First-principles data

We ran SevenNet-0 (machine-learned potential) on HfNbNi (P4/nmm, no. 129) and found that its volume of the unit cell (6 atoms) is 100.7 Å³.

When Zr<sub>2</sub>SnC MAX phase (P6<sub>3</sub>/mmc, no. 194) is calculated with GGA-PBEsol, the volume of the unit cell (Z = 2) is 140.7 Å³.